First-principles data

Crystal; Symmetry; Functional; Result
CsThCuPo3; Pnma; r²SCAN+rVV10; "shear modulus 11 GPa; Young's modulus 28 GPa"
Al2B3As3Sb2; Imm2; DFT (PBEsol); softest optical mode frequency at q = 0 (negative if unstable) 51.59 cm⁻¹